NiO₆PdY₂ (C2/m, #12) / r2SCAN+U / mean atomic spin moment of nickel including its induced spin density: 2 μB
NiMn2O4 (Fdd2) / DFT (r2SCAN) / mean atomic spin moment of nickel including its induced spin density: 1.9 μB / mean atomic spin moment of manganese including its induced spin density: 3.88 μB
C₁₀H₁₄MnN₈O₂ (P1̄, #2) / r2SCAN+rVV10 / mean atomic spin moment of manganese including its induced spin density: 5 μB
Cl₂F₂In₂V (C2/m, #12) / r2SCAN+U+rVV10 / mean atomic spin moment of vanadium including its induced spin density: 3 μB
LiMnP₂S₆ (C2/c, #15) / r2SCAN+rVV10 / mean atomic spin moment of manganese including its induced spin density: 4 μB
CsRu(SO4)2 (C2/m) / DFT (r2SCAN) / mean atomic spin moment of ruthenium including its induced spin density: 1 μB
F₁₂Pd₄Sr (Im3̄, #204) / DFT (r2SCAN) (remark: With all its spins parallel, the crystal lies 60 meV per spin above this order in r2SCAN, which is far more than in the model. So its spins don't follow the model, and none of these values can be relied on) / mean atomic spin moment of palladium including its induced spin density: 1.15 μB
Ag₂Cl₄Co (I4̄2m, #121) / r2SCAN+U+rVV10 / mean atomic spin moment of cobalt including its induced spin density: 3 μB
MnRhTi₄ (P4/mmm, #123) / DFT (r2SCAN) / mean atomic spin moment of manganese including its induced spin density: 1.16 μB
F₆GdHgNa (P3, #143) / DFT (r2SCAN) / mean atomic spin moment of gadolinium including its induced spin density: 7 μB
CuMgO₈S₂ (P2₁/c, #14) / r2SCAN+U / mean atomic spin moment of copper including its induced spin density: 1 μB
TlCoGaF6 (C2) / r2SCAN+U / mean atomic spin moment of cobalt including its induced spin density: 3 μB